Simulation summary

DFT-PBEsol predicts that CdHgZnTe3 [Pmm2] has a unit cell volume of 384.2 Å³, a number of formula units Z of 2 and a volume per atom of 32.02 Å³.
CHGNet 0.3.0 (machine-learned potential) predicts that FeNi₂ [I4/mmm] has a unit cell volume (Z = 2) of 65.17 Å³ and a volume per atom of 10.86 Å³.
r2SCAN+rVV10 gives W₂Ag [Fmmm] a unit cell volume (Z = 4) of 192.7 Å³.
DFT-r2SCAN gives SrCa₃Hf₄O₁₂ [Pmc2₁] a unit cell volume of 517.6 Å³ and a number of formula units Z of 2.
DFT-r2SCAN gives L12 MnZn₃ a unit cell volume (4 atoms) of 55.28 Å³ and a volume per atom of 13.82 Å³.
rSCAN predicts that ScV₂N₃ [Immm] has a unit cell volume (12 atoms) of 113.2 Å³ and a volume per atom of 9.431 Å³.
r2SCAN+U predicts that CaVSiO₅ [C2/c] has a unit cell volume (32 atoms) of 359.4 Å³ and a volume per atom of 11.23 Å³.
rev-vdW-DF2 gives Sn₄SSe₂Te [Pmm2] a unit cell volume (8 atoms) of 235.3 Å³ and a volume per atom of 29.41 Å³.
DFT-PBE predicts that NaLaPb₂O₆ [I4̄2m] has a unit cell volume of 300.1 Å³, a number of formula units Z of 2 and a volume per atom of 15.00 Å³.
DFT-r2SCAN predicts that TaNbRu₃ [Cmcm] has a unit cell volume (20 atoms) of 312.5 Å³ and a volume per atom of 15.62 Å³.
DFT (LDA) gives CdHg₄Se₄Te [I4̄m2] a unit cell volume of 582.5 Å³ and a number of formula units Z of 2.
r2SCAN+D3(BJ) predicts that Hf₂ZrS₃Se₃ [Cm] has a unit cell volume of 430.5 Å³ and a number of formula units Z of 2.
DFT-PBEsol predicts that α-titanium [P6₃/mmc] has a unit cell volume (2 atoms) of 33.44 Å³.
MACE-MPA-0 (machine-learned potential) gives CsRb₃Mg₄Bi₄ [I4mm] a unit cell volume of 903.9 Å³, a number of formula units Z of 2 and a volume per atom of 37.66 Å³.
MACE-MPA-0 (machine-learned potential) predicts that Sc₄AsP₂Se [P4/mmm] has a unit cell volume (Z = 1) of 156.1 Å³.
DFT-PBEsol predicts that α-NbO2 [I41/a] has a unit cell volume (96 atoms) of 1115 Å³.